DFT results

When TiTa₂N₂ (#166) is calculated with r2SCAN, the calculated density is 12.32 g cm⁻³, the decomposition energy (negative if stable) is 54 meV per atom, the E_coh is 7.38 eV atom⁻¹ and the electronic density of states at the Fermi level N(E_F) is 0.42 per eV per atom.

We ran r2SCAN on ReFeP (Pnma) and found that its calculated density is 13.01 g cm⁻³, its decomposition energy (negative if stable) is 51 meV per atom, its E_coh is 5.46 eV atom⁻¹ and its electronic density of states at the Fermi level N(E_F) is 0.26 per eV per atom.

We ran optB86b-vdW on TeSe₅ (#3) and found that its calculated density is 5.46 g cm⁻³ and its decomposition energy (negative if stable) is 10 meV per atom.

We ran r2SCAN+rVV10 on KTcCl6 (I-4) and found that its calculated density is 2.70 g cm⁻³, its decomposition energy (negative if stable) is 56 meV per atom and its E_coh is 3.19 eV atom⁻¹.

As measured, TaSbO4 (stibiotantalite, Pna21) has a density of 7.53 g/cm³. When TaSbO₄ (#15) is calculated with r2SCAN, the calculated density is 7.41 g cm⁻³ and the E_coh is 6.06 eV atom⁻¹.

When Mn₂Ni₆H (#123) is calculated with r2SCAN, the calculated density is 8.40 g cm⁻³, the decomposition energy (negative if stable) is 0 meV per atom, the E_coh is 4.26 eV atom⁻¹ and the electronic density of states at the Fermi level N(E_F) is 0.46 per eV per atom.

We ran r2SCAN+U on AgMn4O8 (I4/m) and found that its calculated density is 5.47 g cm⁻³, its decomposition energy (negative if stable) is -9 meV per atom and its electronic density of states at the Fermi level N(E_F) is 0.34 per eV per atom.

We ran r2SCAN on NbCd₃ (#221) and found that its calculated density is 9.16 g cm⁻³, its decomposition energy (negative if stable) is 105 meV per atom, its E_coh is 2.31 eV atom⁻¹ and its electronic density of states at the Fermi level N(E_F) is 0.40 per eV per atom.

When AcPd₅P₃ (#63) is calculated with r2SCAN, the calculated density is 9.11 g cm⁻³, the decomposition energy (negative if stable) is 15 meV per atom, the E_coh is 4.58 eV atom⁻¹ and the electronic density of states at the Fermi level N(E_F) is 0.52 per eV per atom.

When YAc₃Nb₄O₁₆ (#81) is calculated with r2SCAN+rVV10, the calculated density is 6.74 g cm⁻³, the decomposition energy (negative if stable) is 14 meV per atom and the E_coh is 7.15 eV atom⁻¹.

When Be₇O₆F₂ (#8) is calculated with r2SCAN, the calculated density is 2.88 g cm⁻³, the decomposition energy (negative if stable) is 46 meV per atom and the E_coh is 6.04 eV atom⁻¹.

When IrBi₂ (#14) is calculated with r2SCAN, the calculated density is 13.13 g cm⁻³, the decomposition energy (negative if stable) is 57 meV per atom, the E_coh is 3.90 eV atom⁻¹ and the electronic density of states at the Fermi level N(E_F) is 0.54 per eV per atom.

As measured, ReO3 (Pm-3m) has a density of 7.43 g/cm³. We ran PBE on cubic ReO₃ (#221) and found that its calculated density is 7.23 g cm⁻³, its decomposition energy (negative if stable) is -130 meV per atom, its E_coh is 5.98 eV atom⁻¹ and its electronic density of states at the Fermi level N(E_F) is 0.22 per eV per atom.

We ran LDA on LiLa₃Bi₅ (#193) and found that its calculated density is 9.60 g cm⁻³ and its electronic density of states at the Fermi level N(E_F) is 0.62 per eV per atom.

We ran PBE on Rb₄Au₇Sn₂ (#166) and found that its calculated density is 7.88 g cm⁻³, its E_coh is 2.72 eV atom⁻¹ and its electronic density of states at the Fermi level N(E_F) is 0.29 per eV per atom.

We ran r2SCAN+rVV10 on La₂BiSb (#166) and found that its calculated density is 7.10 g cm⁻³, its decomposition energy (negative if stable) is 0 meV per atom, its E_coh is 4.86 eV atom⁻¹ and its electronic density of states at the Fermi level N(E_F) is 0.08 per eV per atom.